First-principles data

| Crystal | Symmetry | Method | Result |
|---|---|---|---|
| triclinic C14H28Cu2O20 | P-1, no. 2 | HSE06 hybrid DFT | computed least direct gap 3.34 eV |
| orthorhombic GaZn3Zr2 | Pmm2, no. 25 | vdW-DF3-opt2 | computed band gap 0.00 eV |